Calculated properties

- Ti3Ga [#59]: GGA-PBEsol volume of the conventional unit cell (Z = 2) 126.5 Å³